Computed values

monoclinic HgCrSeO₆ (space group C2, monoclinic) | DFT-r2SCAN | m*h,b 4.6 m0 | effective mass of holes at an angle of 16° to [101] 5.2 m0 | effective mass of holes at an angle of 15° to [101̄] 37 m0